Simulation summary

Ga6ScZr2 (space group P6/mmm) was studied in DFT-r2SCAN, where its reflectance (450 nm) equals 47 %, its reflectance (550 nm) equals 52 %, its reflectance (633 nm) equals 52 % and its reflectance (650 nm) equals 52 %.

Within DFT-r2SCAN, D019 MgCd3 (space group P63/mmc) is found to have a reflectance (450 nm) of 88 %, a reflectance (550 nm) of 87 %, a reflectance (633 nm) of 85 % and a reflectance (650 nm) of 85 %.

Ag2YZn4 (space group I4/mmm) was studied in DFT-r2SCAN, where its reflectance (450 nm) equals 55 %, its reflectance (550 nm) equals 56 %, its reflectance (633 nm) equals 57 % and its reflectance (650 nm) equals 58 %.

Within DFT-r2SCAN, Ag3Au4Ga (space group Immm) is found to have a reflectance (450 nm) of 58 %, a reflectance (550 nm) of 77 %, a reflectance (633 nm) of 83 % and a reflectance (650 nm) of 84 %.

Within DFT-r2SCAN, Mg2Rh4GaSn (space group P4/mmm) is found to have a reflectance (450 nm) of 47 %, a reflectance (550 nm) of 52 %, a reflectance (633 nm) of 52 % and a reflectance (650 nm) of 52 %.

Within DFT-r2SCAN, OsSiZr (space group Pnma) is found to have a reflectance (450 nm) of 47 %, a reflectance (550 nm) of 48 %, a reflectance (633 nm) of 49 % and a reflectance (650 nm) of 49 %.

Ge2In2Y5 (space group Cmce) was studied in DFT-r2SCAN, where its reflectance (450 nm) equals 41 %, its reflectance (550 nm) equals 45 %, its reflectance (633 nm) equals 48 % and its reflectance (650 nm) equals 48 %.

AgAu3In (space group P21/m) was studied in DFT-r2SCAN, where its reflectance (450 nm) equals 63 %, its reflectance (550 nm) equals 76 %, its reflectance (633 nm) equals 82 % and its reflectance (650 nm) equals 83 %.